According to DFT (PBEsol), a (001)-oriented surface of manganese rhodium phosphide (MnRhP) in Pnma (14.0 Å film) has a WF of 4.44 eV.